Computed values

PBEsol predicts that L10 PtMn (+1.5% uniaxial strain along [100]) has a magnetic moment of 0.0 μB per atom.
r2SCAN+U gives MnZr2TaO8 (C2/m) a magnetic moment of 0.3 μB per atom.
r2SCAN gives Ni₅Cu (P6̄m2, #187) a magnetic moment of 0.6 μB per atom.
r2SCAN+rVV10 predicts that CsK₂RuCl₈ (P2/m, #10) has a magnetic moment of 0.0 μB per atom.